r2SCAN predicts that tetragonal Ba1 Cu2 O5 Y1 (P4/mmm) has a ΔE_hull of 23 meV per atom, a cohesive energy E_c of 5.25 eV atom⁻¹, a Fermi-level density of states of 0.04 per eV per atom, a bare electronic specific heat coefficient γ of 0.90 mJ/(mol K²) and a crystallographic density D_x of 6.46 g/cm3.

r2SCAN predicts that Rh2PtGa3 (P-3m1) has a ΔE_hull of 101 meV per atom, a cohesive energy E_c of 4.80 eV atom⁻¹, a Fermi-level density of states of 0.70 per eV per atom, a bare electronic specific heat coefficient γ of 9.84 mJ/(mol K²), a crystallographic density D_x of 12.07 g/cm3 and a ΔH_f (incl. SOC) of -0.606 eV atom⁻¹.

r2SCAN predicts that orthorhombic Co2 In1 Zr6 (Immm) has a ΔE_hull of 104 meV per atom, a cohesive energy E_c of 5.28 eV atom⁻¹, a Fermi-level density of states of 0.85 per eV per atom, a bare electronic specific heat coefficient γ of 18.00 mJ/(mol K²) and a crystallographic density D_x of 7.07 g/cm3.

r2SCAN predicts that Er2ReB6 (Pbam) (remark: 4f levels left out) has a ΔE_hull of 0.0 meV per atom, a Fermi-level density of states of 0.19 per eV per atom, a bare electronic specific heat coefficient γ of 3.96 mJ/(mol K²), a crystallographic density D_x of 10.21 g/cm3 and a ΔH_f (incl. SOC) of -0.729 eV atom⁻¹.

r2SCAN predicts that CaFe4Al8 (I4/mmm) has a heat capacity at constant volume (50 K) of 30 J/(mol K), a heat capacity at constant volume (100 K) of 133 J/(mol K), a heat capacity at constant volume (200 K) of 248 J/(mol K), a heat capacity at constant volume (298 K) of 286 J/(mol K), a heat capacity at constant volume (600 K) of 315 J/(mol K) and a heat capacity at constant volume (1000 K) of 321 J/(mol K).

Measurements on InN (hexagonal, P63mc) find a standard entropy of 43.5 J/(mol K) (298 K). r2SCAN gives B1 indium(III) nitride (InN) a S_vib(50 K) of 2.8 J/(mol K), a S_vib(100 K) of 12.0 J/(mol K), a S_vib(200 K) of 31.4 J/(mol K), a S_vib(298 K) of 47.0 J/(mol K), a S_vib(600 K) of 78.6 J/(mol K) and a S_vib(1000 K) of 103.4 J/(mol K).

r2SCAN gives tetragonal Ca1 Ge2 Mn1 Pd1 (I-4m2) a ΔE_hull of 0.0 meV per atom, a cohesive energy E_c of 4.07 eV atom⁻¹, a Fermi-level density of states of 0.30 per eV per atom, a bare electronic specific heat coefficient γ of 3.50 mJ/(mol K²) and a crystallographic density D_x of 6.20 g/cm3.

r2SCAN predicts that tetragonal Al2 Ga2 Sr1 (I4/mmm) has a ΔE_hull of 68 meV per atom, a cohesive energy E_c of 3.30 eV atom⁻¹, a Fermi-level density of states of 0.22 per eV per atom, a bare electronic specific heat coefficient γ of 2.60 mJ/(mol K²) and a crystallographic density D_x of 4.29 g/cm3.

PBEsol+DMFT predicts that rhombohedral Al4 Ir2 Ti1 (R-3m) has a γ_el of 5.964 mJ/(mol K²).

PBEsol+DMFT predicts that NiZrGeAs (P4/nmm) (at 8 GPa) has a γ_el of 7.944 mJ/(mol K²).

r2SCAN predicts that SrAgAu2In (I-4m2) has a ΔE_hull of 17 meV per atom, a cohesive energy E_c of 3.32 eV atom⁻¹, a Fermi-level density of states of 0.31 per eV per atom, a bare electronic specific heat coefficient γ of 3.70 mJ/(mol K²), a crystallographic density D_x of 9.87 g/cm3 and a ΔH_f (incl. SOC) of -0.546 eV atom⁻¹.

a learned potential, harmonic, at constant volume, without any electrons' part, on a structure that the potential relaxed and DFT didn't predicts that tetragonal O8 Si1 Zr3 (I-42m) has a constant-volume heat capacity C_V at 298 K (MLIP, harmonic approximation) of 208 J/(mol K).

r2SCAN predicts that hexagonal Al3 Co1 Ni1 Rh1 Zr3 (P-6) has a ΔE_hull of 2 meV per atom, a cohesive energy E_c of 5.45 eV atom⁻¹, a Fermi-level density of states of 0.51 per eV per atom, a bare electronic specific heat coefficient γ of 10.71 mJ/(mol K²) and a crystallographic density D_x of 6.54 g/cm3.

r2SCAN predicts that AgCu2MnSe4 (I-42m) has a ΔE_hull of 78 meV per atom, a cohesive energy E_c of 3.31 eV atom⁻¹, a Fermi-level density of states of 0.51 per eV per atom, a bare electronic specific heat coefficient γ of 9.60 mJ/(mol K²) and a crystallographic density D_x of 5.64 g/cm3.

r2SCAN gives rhombohedral Al1 Ga1 S3 (R32) a lowest zone-centre optic mode frequency (negative when imaginary) of 97.91 cm^-1, a coefficient of linear expansion at room temperature averaged over the three principal axes of 9.819 ppm/K, a thermodynamic Grüneisen parameter γ_th at room temperature of 1.458, a Cp (300 K) of 111.20 J/(mol K) and an entropy S at T = 298.15 K of 122.70 J/(mol K).

r2SCAN gives tetragonal Cd2 In2 Li2 Pt1 Rh1 (P-4m2) a ΔE_hull of 2 meV per atom, a cohesive energy E_c of 3.14 eV atom⁻¹, a Fermi-level density of states of 0.33 per eV per atom, a bare electronic specific heat coefficient γ of 6.24 mJ/(mol K²), a crystallographic density D_x of 9.37 g/cm3 and a ΔH_f (incl. SOC) of -0.475 eV atom⁻¹.